With DFT (r2SCAN), we obtain for HfMoSi4W2 in Pmmm a unit cell volume of 119.9 Å³ and a number of formula units Z of 1. Calculations on Pd2Te in Pnma with DFT (r2SCAN) yield a unit cell volume of 228.5 Å³ and a number of atoms in the cell of 12.